hcp Nb was studied in DFT-r2SCAN, where its cell volume (2 atoms) equals 37.11 Å³.
antiperovskite CInSc3 (space group Pm-3m, no. 221) was studied in DFT-r2SCAN, where its volume of the unit cell equals 93.73 Å³ and its number of atoms in the cell equals 5.
Within PET-MAD-S 1.6 (machine-learned potential), Ag2S3Se (space group Cc, no. 9) is found to have a unit-cell volume of 549.6 Å³ and a number of formula units Z of 4.
Within r2SCAN+rVV10, lanthanum indium telluride (La3InTe6) (space group Pnnm, no. 58) is found to have a unit cell volume of 1323 Å³, a number of formula units Z of 4 and a volume per atom of 33.08 Å³.
L21 GaNbNi2 was studied in r2SCAN-L, where its unit cell volume equals 212.0 Å³ and its number of formula units Z equals 4.
copper magnesium selenide (CuMg26Se27) (space group Fm-3m, no. 225) was studied in DFT-r2SCAN, where its unit cell volume equals 4402 Å³ and its number of formula units Z equals 4.
cesium tin bromide (Cs2SnBr6) (space group Fm-3m, no. 225) was studied in DFT-PBE, where its unit cell volume equals 1427 Å³ and its number of formula units Z equals 4.
Within DFT-r2SCAN, the Ba-Sr-Au-In compound BaSr2Au3In9 (space group Fmm2, no. 42) is found to have a unit cell volume of 1613 Å³ and a number of formula units Z of 4.
Within DFT-r2SCAN, Al4As4GaSb (space group C2, no. 5) is found to have a unit cell volume of 480.8 Å³, a number of formula units Z of 2 and a volume per atom of 24.04 Å³.
Within r2SCAN+rVV10, As16In8Mg3Sn4Ti (space group I-4m2, no. 119) is found to have a cell volume V of 1774 Å³ and a number of formula units Z of 2.
Sc6Se12Te (space group R-3, no. 148) was studied in SevenNet-0 (machine-learned potential), where its unit cell volume (hexagonal axes, 57 atoms) equals 1417 Å³ and its volume per atom equals 24.86 Å³.
Within DFT-r2SCAN, iron cobalt platinum oxide (FeCoPt2O6) (space group Cmmm, no. 65) is found to have a conventional cell volume (20 atoms) of 214.2 Å³.
Within PBEsol+D3(BJ), BGaP2 (space group P-4m2, no. 115) is found to have a unit-cell volume of 61.56 Å³, a number of atoms in the cell of 4 and a volume per atom of 15.39 Å³.
Within DFT-r2SCAN, ZnB2Se4 (space group I-4) is found to have a unit cell volume (Z = 2) of 261.9 Å³ and a volume per atom of 18.71 Å³.
Within DFT-r2SCAN, C4MoSi2V (space group P3m1, no. 156) is found to have a unit cell volume (8 atoms) of 89.09 Å³.
Within DFT-PBE, BMgNi3 (space group Pm-3m, no. 221) is found to have a conventional cell volume of 57.84 Å³ and a number of atoms in the cell of 5.
As2Mg4Se (space group P4/mmm, no. 123) was studied in MACE-MPA-0 (machine-learned potential), where its unit cell volume equals 162.1 Å³ and its number of formula units Z equals 1.
barium aluminum selenide (BaAl4Se7) (space group Pc, no. 7) was studied in DFT-PBEsol, where its cell volume V equals 620.9 Å³ and its number of atoms in the cell equals 24.
lead tin sulfide (PbSn4S5) (space group C2/m, no. 12) was studied in DFT-r2SCAN, where its unit cell volume (Z = 2) equals 498.8 Å³.
Within PET-MAD-S 1.6 (machine-learned potential), mercury fluoride (Hg2F) (space group P-3m1, no. 164) is found to have a unit cell volume of 56.93 Å³, a number of atoms in the cell of 3 and a volume per atom of 18.98 Å³.
MoS2Se2V (space group P-6m2, no. 187) was studied in PBE+D3(BJ), where its unit-cell volume equals 107.6 Å³, its number of atoms in the cell equals 6 and its volume per atom equals 17.94 Å³.
Within PET-OMAD-S (machine-learned potential), O6TeW (space group R-3, no. 148) is found to have a cell volume (hexagonal axes) of 298.2 Å³ and a number of atoms in the cell of 24.
strontium hydride (SrH2) (space group Fm-3m, no. 225) was studied in DFT-PBE, where its cell volume equals 201.2 Å³, its number of formula units Z equals 4 and its volume per atom equals 16.77 Å³.
Within GFN1-xTB (tight binding), hafnium titanium sulfide (HfTi3S8) (space group Cm, no. 8) (remark: doubtful: it relaxed to a cell whose proportions differ from the given one's by over 8%) is found to have a unit cell volume of 500.9 Å³, a number of formula units Z of 2 and a volume per atom of 20.87 Å³.